According to r²SCAN, Ca$_{3}$Se$_{2}$Te in P-3m1 (P = 2 GPa) has a calculated smallest direct gap of 2.699 eV.
At the r²SCAN level, LaIrZn$_{2}$ in Cmcm shows an electrons per atom (filled shells, La 5d) of 2.6, a band centre from the Fermi level (filled shells, La 5d) of -2.69 eV, an electrons per atom (filled shells, La 4f) of 0.3, a band centre from the Fermi level (filled shells, La 4f) of -1.71 eV, an electrons per atom (filled shells, Ir 5d) of 8.4 and a band centre from the Fermi level (filled shells, Ir 5d) of -2.47 eV.
At the LDA level, CoPdGe$_{2}$ in Pmc2$_{1}$ (superlattice with 1/1 periodicity) (remark: doubtful: it includes the strain energy of another functional's geometry) shows a formation energy of -0.43 eV/atom.
At the r2SCAN+rVV10 level, YScTe$_{2}$ in R-3m shows a colour CIELAB (L*) of 52, a colour CIELAB (a*) of 32, a colour CIELAB (b*) of 9 and a colour CIELAB (C*) of 33.